{"formula": "BaCrF5", "sg": "P212121", "xc": "r2SCAN+U", "conventional cell volume [Å³]": 390.6, "number of atoms in the cell": 28, "volume per atom [Å³]": 13.95}
{"formula": "monoclinic Zn3AsP", "sg": "#11", "xc": "r²SCAN", "conventional cell volume [Å³]": 193.6, "number of formula units Z": 2}
{"formula": "MnTlAl2", "sg": "I4/mmm", "xc": "HISS", "remark": "not the ground state", "conventional cell volume (Z = 2) [Å³]": 154.9}
{"formula": "monoclinic Al2Li2SeSCl4", "sg": "#13", "xc": "r2SCAN+rVV10", "conventional cell volume (Z = 2) [Å³]": 458.2}
{"formula": "trigonal MoHfN", "sg": "#156", "xc": "r²SCAN", "conventional cell volume (3 atoms) [Å³]": 41.07}
{"formula": "InAlS3", "sg": "Cc", "xc": "HSE06+D3", "conventional cell volume [Å³]": 443.4, "number of atoms in the cell": 20}
{"formula": "monoclinic Ni4PtRu", "sg": "#12", "xc": "MACE-MPA-0 (machine-learned potential)", "conventional cell volume (12 atoms) [Å³]": 148.6, "volume per atom [Å³]": 12.38}
{"formula": "LaNiO2", "sg": "P4/mmm", "xc": "GGA-PBE", "conventional cell volume (Z = 1) [Å³]": 53.16}